Calculated properties

NaCaBeF5 [C2/c] by DFT-r2SCAN → energy above hull (E_hull) 63 meV atom⁻¹, energy of cohesion 5.04 eV/atom, calculated density 2.56 g/cm^3
Ti4W4C5 [R3m], Hf substituting for Ti (3-fold site), 1 in 8 by DFT-HSE06 → electronic DOS in a window of about ±0.4 eV centered on the Fermi energy 0.336 states/eV per atom
SrMg4Ga2 [Cmmm] by DFT-r2SCAN → compression modulus 43 GPa
LiTlPbF6 [P312, no. 149] by DFT-r2SCAN → mean Bader atomic volume of lithium 3.0 Å3, mean Bader atomic volume of thallium 15.2 Å3, mean Bader atomic volume of lead 22.4 Å3, mean Bader atomic volume of fluorine 16.1 Å3
BaNi2Sc8O15 [Cmc21, no. 36] by DFT-HSE06 → highest Ni on-site moment magnitude within atom-centered spheres 1.69 μB
amorphous silicon yttrium oxynitride (Y/(Si+Y) = 0.34, N/(N+O) = 0.62) by r²SCAN+rVV10 (remark: a learned potential made the glass) → mass density (ρ) 3.828 g/cm^3, elastic modulus 150.500 GPa, ⟨CN_cation⟩ 4.766, average bond length d_avg 2.004 Å, formation energy per atom -2.068 eV/atom
MgSc2Te4 [Fd-3m, no. 227] by r²SCAN+rVV10 → √⟨u²⟩ per Cartesian component for Mg at 298 K 0.122 Å, √⟨u²⟩ per Cartesian component for Sc at 298 K 0.119 Å, √⟨u²⟩ per Cartesian component for Te at 298 K 0.113 Å
Tl2MnCl4 [P21/m, no. 11] by DFT-HSE06 → theoretical band-gap energy 4.3 eV
ScTl2InCl6 [R3, no. 146], -1.5% uniaxial strain along [1-100] by DFT-PBEsol (remark: without LO-TO splitting) → highest Γ-point phonon frequency 269 1/cm
BaPaBr6 [C2/m, no. 12] by r²SCAN+rVV10 → spin splitting between the valence band edges 2.15 eV, conduction band edge splitting ΔE_c between spin channels 0.46 eV
Ag2MoBr6 [R-3, no. 148], two-dimensional (2D) nanosheet, 1 layer by DFT-r2SCAN → net spin moment 0.2 μB/atom
RbKPdBr3Cl [Pm] by vdW-DF2 → ω_max(Γ) of the simulation cell 253.8 1/cm, alloy formation enthalpy from the Pmmm parent compounds RbKPdBr4 and RbKPdCl4 -0.448 meV atom⁻¹
Ca2LaTaN4 [Pmn21] by DFT-HSE06 → clamped-ion dielectric permittivity ε(∞) 5.03, optical index n 2.24, optical anisotropy Δn 0.114, sub-bandgap reflectance 0.147, clamped-ion polarisability 19.3 Å³ per formula unit
Cs2SnCl2I2 [I4/mmm, no. 139] by DFT-PBEsol → lowest zone-center optical phonon frequency (negative if imaginary) 24.43 1/cm
AlF3 [Cmcm], at 600 K by DFT-r2SCAN → cubic-to-harmonic force ratio in percent at classical thermal displacements 20, percentage contribution of four-phonon processes to the scattering of heat-carrying phonons 15, coherence contribution to lattice thermal conductivity in percent 22
Ag3Mg2SbO6 [P3112, no. 151] by DFT-r2SCAN → mean vibrational wavenumber of the Ag sublattice 116 1/cm, mean vibrational wavenumber of the Mg sublattice 329 1/cm, mean vibrational wavenumber of the Sb sublattice 240 1/cm, mean vibrational wavenumber of the O sublattice 464 1/cm
V6CrFe [Cmmm, no. 65] by DFT-r2SCAN → density of electronic states at ε_F 0.76 per eV per atom
Nb3AuC2 [P63/mmc, no. 194] by DFT-r2SCAN → volume 14 Å³/atom
WCrRhIr [Pmmm, no. 47] by DFT-r2SCAN → imaginary part of the interband dielectric function at 0.5 eV 36, imaginary part of the interband dielectric function at 0.75 eV 49, imaginary part of the interband dielectric function at 1 eV 63, imaginary part of the interband dielectric function at 1.25 eV 55, imaginary part of the interband dielectric function at 1.5 eV 51, imaginary part of the interband dielectric function at 2 eV 40
Li2V2O5F2 [Cc] by DFT-HSE06 → theoretical band-gap energy 3.5 eV
InxGa1−xAs (x = 0.75)/AlAs heterojunction, strained to In0.3125Ga0.6875As (110) by HSE06 + SOC → E_c(AlAs) - E_c(In0.75Ga0.25As) 0.724 eV, E_v(In0.75Ga0.25As) - E_v(AlAs) 0.677 eV, theoretical bandgap of In0.75Ga0.25As 0.495 eV, theoretical bandgap of AlAs 1.90 eV
Ba3Ca2Si2N6 [C2/c, no. 15], V(N), site 8f at 0.06 0.45 0.37 by r²SCAN with HSE06 band edges → no-phonon line energy for electron trapping by the defect in charge state +2 1.72 eV, relaxation energy for electron capture in charge state +2 0.68 eV, avg. phonon energy (e⁻ capture at q = +2) 54 meV, lower-bound estimate of the Huang–Rhys parameter S for electron trapping in charge state +2 12.6, classical NMP barrier (e⁻ capture, initial charge state +2) 0.40 eV, PL peak position for radiative electron capture by the +2 charge state 1.04 eV
TiTaNb2 [Fm-3m] by DFT-r2SCAN → theoretical band-gap energy 0.0 eV
La2ZrIr3Ge4 [P-4m2, no. 115] by DFT-r2SCAN → mean interband ε″ (800–2500 nm) 27
SrSn(PO4)2 [C2/c, no. 15], electron transport by r²SCAN + SOC → peak thermoelectric power factor per relaxation time at 300 K 3.3 ×10¹⁰ W/(m K² s), peak thermoelectric power factor per relaxation time at 600 K 8.8 ×10¹⁰ W/(m K² s), peak thermoelectric power factor per relaxation time at 900 K 15 ×10¹⁰ W/(m K² s)
Pd5Al3 [Pbam, no. 55] by DFT-r2SCAN → volume 14 Å³/atom
olivine-type Mg2SiS4, Si(i) by DFT-HSE06 → transition level ε(1−/2−) measured from the VBM 3.37 eV, transition level ε(1−/2−) measured down from the CBM 0.65 eV
Mg3ZnO4 [Pm-3m, no. 221], +2% biaxial strain in the (001) plane by DFT-r2SCAN → average κ_L at 300 K 18.30 W m⁻¹ K⁻¹, 300 K lattice thermal conductivity (LTC) transverse to the c axis 17.41 W m⁻¹ K⁻¹, c-axis κ_lat at 300 K 20.08 W m⁻¹ K⁻¹, average lattice thermal conductivity of the isotopically pure crystal at 300 K 18.82 W m⁻¹ K⁻¹
Sn replacing Al, Ga or In at the interface of In0.5Al0.5P grown on (001) In0.5Ga0.5P, 1.55×10¹⁴ per cm² by DFT-r2SCAN → E(Al site, bulk In0.5Al0.5P) − E(main interface site) 0.07 eV, E(In site, bulk In0.5Al0.5P) − E(main interface site) 0.00 eV
Sr2Au3Sn [Imm2] by DFT-r2SCAN → mean Bader atomic volume of strontium 20.3 Å3, mean Bader atomic volume of gold 31.5 Å3, mean Bader atomic volume of tin 31.6 Å3
Cu2MgGeTe4 [I-42m, no. 121] by r²SCANh → theoretical smallest direct gap 0.96 eV, calculated density 5.38 g/cm^3, decomposition energy (negative if stable) 15 meV atom⁻¹
Na9CeSi4S12 [C2] by r²SCAN shifted to the HSE06 gap → long-wavelength limit of the optical refractive index n_∞ 1.92, clamped-ion dielectric permittivity ε(∞) 3.68, n at 589 nm 1.96, optical birefringence (λ → ∞) 0.073, birefringence at 589 nm 0.079, Abbe number (ν_d) 35